MgPSeS2 (C2/m, monoclinic), (001)-oriented surface, top layer Se, then 2 S
functional: r2SCAN+rVV10
cleavage energy Ecl: 15.1 meV Å⁻²
mean in-plane tensile surface stress: 0.0 N/m

Nb(S2)(P2S6) (Cmce, orthorhombic), (001)-oriented surface, top layer S, then 2 S
functional: r2SCAN+rVV10
cleavage energy Ecl: 12.1 meV Å⁻²
mean in-plane tensile surface stress: 0.0 N/m